{"compound": "TiSiC2", "space_group": "P3m1", "system": "-1% uniaxial strain along [0001]", "method": "PBEsol", "mean transverse strain [%]": 0.287}
{"compound": "hexagonal Li₄Sr", "space_group": "P6₃/mmc, hexagonal", "system": "+2.4% uniaxial deformation along [0001]", "method": "PBE", "mean transverse strain [%]": -0.826}
{"compound": "trigonal ordered Ga₀.₅Al₀.₅As", "space_group": "P3m1, trigonal", "system": "+3.6% uniaxial deformation along [0001]", "method": "PBEsol", "mean transverse strain [%]": -0.625}
{"compound": "hexagonal ordered Mg₀.₅Zn₀.₅O", "space_group": "P6̄m2, hexagonal", "system": "-2% uniaxial deformation along [11̄00]", "method": "PBEsol", "mean transverse strain [%]": 0.791}
{"compound": "wurtzite InN", "space_group": "P63mc", "system": "+1% uniaxial strain along [0001]", "method": "PBEsol", "mean transverse strain [%]": -0.262}
{"compound": "MgZn2O3", "space_group": "P3m1", "system": "+0.5% uniaxial strain along [0001]", "method": "PBEsol", "mean transverse strain [%]": -0.142}
{"compound": "tetragonal ordered KTa₀.₅Nb₀.₅O₃", "space_group": "P4/mmm, tetragonal", "system": "-2.4% uniaxial deformation along [001]", "method": "PBE", "mean transverse strain [%]": 0.394}
{"compound": "trigonal ordered Si₀.₅Ge₀.₂₅Sn₀.₂₅", "space_group": "P3m1, trigonal", "system": "+1.5% uniaxial deformation along [112̄0]", "method": "LDA", "mean transverse strain [%]": -0.389}
{"compound": "tetragonal CGe₂Sn₃", "space_group": "I4̄m2, tetragonal", "system": "+4.5% uniaxial deformation along [110]", "method": "PBEsol", "mean transverse strain [%]": -1.404}
{"compound": "GeSb2S4", "space_group": "R3m", "system": "+3% uniaxial strain along [11-20]", "method": "rev-vdW-DF2", "mean transverse strain [%]": -1.017}
{"compound": "silver subfluoride (Ag₂F)", "space_group": "P3̄m1, trigonal", "system": "-1% uniaxial deformation along [11̄00]", "method": "PBEsol", "mean transverse strain [%]": 0.351}
{"compound": "rhombohedral AlAs₂B", "space_group": "R3m, rhombohedral", "system": "+1.2% uniaxial deformation along [11̄00]", "method": "PBE", "mean transverse strain [%]": -0.215}
{"compound": "β-cristobalite O₂Si", "space_group": "I4̄2d, tetragonal", "system": "+2% uniaxial deformation along [001]", "method": "PBEsol", "mean transverse strain [%]": -0.649}
{"compound": "tetragonal ordered AlP₀.₅Sb₀.₅", "space_group": "P4̄m2, tetragonal", "system": "-0.75% uniaxial deformation along [001]", "method": "PBEsol", "mean transverse strain [%]": 0.251}
{"compound": "tetragonal ordered Ge₀.₅Si₀.₅C", "space_group": "P4̄m2, tetragonal", "system": "+0.5% uniaxial deformation along [001]", "method": "PBEsol", "mean transverse strain [%]": -0.129}
{"compound": "TeZn", "system": "+2% uniaxial deformation along [111]", "method": "PBEsol", "remark": "doubtful", "mean transverse strain [%]": -0.370}